- Be5Co [F-43m]: HSE unit cell volume 189.3 Å³, number of formula units Z 4
- GaAl3Sb4 [No. 6]: PET-OMAD-S (machine-learned potential) unit cell volume 231.8 Å³, number of formula units Z 1
- MgCdTe2 [No. 122]: GGA-PBEsol unit cell volume 537.2 Å³, number of formula units Z 4
- LiAu4 [No. 71]: GGA-PBEsol unit cell volume 163.5 Å³, number of formula units Z 2
- Lu2BiSbO8 [C2]: HSE cell volume (24 atoms) 296.5 Å³
- Ba2ZrHfO6 [No. 123]: RPBE conventional cell volume (10 atoms) 153.6 Å³, volume per atom 15.36 Å³
- TiZrS2Se2 [C2/m]: rev-vdW-DF2 unit cell volume 266.6 Å³, number of formula units Z 2
- YCuSb [P63/mmc]: r²SCAN cell volume 264.0 Å³, number of atoms in the cell 12
- CSiO4 [No. 216]: PBE+rVV10L cell volume 324.0 Å³, number of atoms in the cell 24, volume per atom 13.50 Å³
- CsNaPH [P3m1]: MACE-MPA-0 (machine-learned potential) unit-cell volume 110.5 Å³, number of atoms in the cell 4, volume per atom 27.62 Å³
- LaY2Co2B2P3 [No. 139]: GGA-PBEsol unit cell volume (20 atoms) 331.3 Å³
- PbZnSe2 [No. 156]: optB86b-vdW cell volume V 119.0 Å³, number of atoms in the cell 4
- NiMnN2 [No. 166]: r²SCAN cell volume V (hexagonal axes) 119.2 Å³, number of atoms in the cell 12
- Y2CuTe [Cmcm]: r²SCAN unit cell volume 408.7 Å³, number of atoms in the cell 16
- CsRb3Pb4Br12 [No. 6]: GGA-PBEsol unit cell volume 703.5 Å³, number of formula units Z 1, volume per atom 35.18 Å³
- ordered GaTe0.5Se0.5 [No. 156]: PBE+D3(BJ) cell volume V 216.9 Å³, number of atoms in the cell 8